crystal & space group & functional & T$_{lum}$ (film thickness 10 nm) [%] & bandwidth of hyperbolic dispersion [eV] & average interband ε₂ between 800 and 2500 nm \\
\hline
millerite (nickel monosulfide) & - & DFT-r2SCAN & 27 & 0.11 & 31 \\
monoclinic Ir$_3$Te$_4$S$_2$ & No. 12 & DFT-r2SCAN & 26 & 0.12 & 13 \\
Y6N3SeS2 & C2/m & DFT-r2SCAN & 74 & 0.33 & 6.5 \\
orthorhombic CuNi$_2$ & No. 71 & DFT-r2SCAN & 24 & 0.00 & 36 \\
Ba2Au2Ga & C2/m & DFT-r2SCAN & 45 & 0.00 & 35 \\
orthorhombic Au$_4$La$_3$Sr$_3$ & No. 38 & DFT-r2SCAN & 41 & 0.00 & 41 \\
Sc6PS5 & C2/m & DFT-r2SCAN & 79 & 0.00 & 16 \\
hexagonal Zr$_3$SrN$_4$ & No. 194 & DFT-r2SCAN & 86 & 0.22 & 15 \\
SrMgAu & P-62m & DFT-r2SCAN & 38 & 0.00 & 34 \\
rhombohedral SnIn$_3$O$_6$ & No. 148 & DFT-r2SCAN & 98 & 0.00 & 0.08 \\
MgCu6Zn5 & Cmmm & DFT-r2SCAN & 64 & 0.00 & 22 \\
Ba2NiAuN & P4/mmm & DFT-r2SCAN & 58 & 0.00 & 17 \\
Sr2Zn3In & Fmmm & DFT-r2SCAN & 57 & 0.00 & 31 \\
Sr2YS3 & P-3m1 & DFT-r2SCAN & 94 & 0.51 & 6.1 \\
RhAl2 & I4/mmm & DFT-r2SCAN & 30 & 0.00 & 2.1 \\
AcPd2F8 & Immm & DFT-r2SCAN & 81 & 1.93 & 1.3 \\